Simulation summary

## ordered SnS0.5Se0.5Te (P3m1, No. 156)
rVV10 results
volume of the unit cell (6 atoms): 171.3 Å³
volume per atom: 28.55 Å³

## CdPb$_{4}$STe$_{4}$ (No. 166)
hybrid DFT (HSE06) results
volume of the unit cell (hexagonal axes, 30 atoms): 944.3 Å³

## Co$_{5}$W (No. 6)
DFT (PBEsol) results
remark: doubtful: it relaxed to a cell whose proportions differ from the given one's by over 8%
volume of the unit cell (Z = 1): 66.68 Å³
volume per atom: 11.11 Å³

## WV$_{2}$TiN$_{4}$ (No. 156)
rev-vdW-DF2 results
volume of the unit cell: 74.08 Å³
number of atoms in the cell: 8
volume per atom: 9.260 Å³